formula & symmetry & system & theory & result & measured \\
\hline
silver cadmium indium sulfide AgCdInS$_{3}$ & Cc & - & DFT-r2SCAN & calculated electronic band gap 1.0 eV & - \\
intermetallic Ni$_{5}$GaAl$_{2}$ & Cmmm & - & DFT-r2SCAN & Al 3p orbital occupancy per atom 2.4; mean energy of the filled aluminum 3p states measured from the Fermi level -4.60 eV & - \\
CdZn2BiSb & P-3m1 & -1.5% biaxial strain in the (0001) plane & N12 & near-Fermi-level density of states (DOS, window half-width ≈ 0.2 eV) 0.353 states/eV per atom; E$_{strained}$ − E$_{unstrained}$ 3.402 meV/atom; mean biaxial stress (tension positive) -1.311 GPa & - \\
bunsenite (NiO) & - & (100) facet, NiO-terminated, with NiO beneath, from the bulk band edges & DFT-HSE06 & E$_{vac}$ − E$_{VBM}$ 5.8 eV & NiO (Fm-3m): surface ionisation energy = 5.4 eV \\